- scandium oxysulphide (Sc₂O₂S) in P3̄m1: r²SCAN hole mass (in the ab plane) 0.58 m_e, hole mass (along c) 7.4 m_e
- Rb2PdBr4 in P4/mmm: r²SCAN+rVV10 hole mass (in the ab plane) 14 m_e, hole mass (along c) 2.5 m_e
- RbCoFeF6 in P-1: r²SCAN+U hole mass (along a) 3.4 m_e, hole mass (at 22° from the normal to the ac plane) 25 m_e
- Sr₂Rb₃SbO₆ in C2/m: r²SCAN hole mass (at 3° from a) 3.1 m_e, hole mass (along b) 4.5 m_e, hole mass (at 3° from the normal to the ab plane) 7.9 m_e
- C13H11N3O2 in Cc: r²SCAN+rVV10 hole mass (at 2° from the normal to the bc plane) 1.8 m_e, hole mass (at 2° from c) 12 m_e, hole mass (along b) 21 m_e
- CrInCdO₄ in Imma: r²SCAN+U hole mass (along a) 1.4 m_e, hole mass (along b) 21 m_e, hole mass (along c) 36 m_e
- silver hexafluorotitanate (Ag₂TiF₆) in P4₂/mnm: r²SCAN hole mass (in the ab plane) 20 m_e, hole mass (along c) 5.9 m_e
- Cs2CrRhS4 in C2/c: r²SCAN+rVV10 hole mass (along b) 2.8 m_e, hole mass (at 5° from the normal to the bc plane) 4.2 m_e, hole mass (at 5° from c) 6.5 m_e
- LiDyP4O12 in C2/c: r²SCAN hole mass (along c) 14 m_e, hole mass (normal to the bc plane) 22 m_e, hole mass (along b) 29 m_e
- SrAgCs₂F₆ in I4/mmm: r²SCAN hole mass (in the ab plane) 9.3 m_e
- Tl3PrTm2Se6 in C2/m: r²SCAN+rVV10 hole mass (normal to the ab plane) 0.17 m_e, hole mass (along a) 0.44 m_e, hole mass (along b) 0.44 m_e
- PtPdAgO₄ in Imma: r²SCAN hole mass (along c) 3.4 m_e, hole mass (along a) 4.1 m_e, hole mass (along b) 5.1 m_e
- manganous carbonate (MnCO₃) in P2/c: r²SCAN+U hole mass (at 11° from the normal to the ab plane) 9.7 m_e, hole mass (along b) 9.8 m_e, hole mass (at 11° from a) 24 m_e
- Np₂ZnCaO₈ in Cmmm: r²SCAN hole mass (along a) 20 m_e, hole mass (along c) 46 m_e, hole mass (along b) 47 m_e
- tungsten(V) oxytrichloride (WOCl₃) in P4₂/mnm: r²SCAN+U+rVV10 hole mass (in the ab plane) 18 m_e, hole mass (along c) 22 m_e
- S₄I₂O₁₅ in P1: r²SCAN+rVV10 hole mass (at 24° from a) 3.8 m_e, hole mass (at 19° from [011]) 5.0 m_e, hole mass (at 9° from [11−1]) 7.5 m_e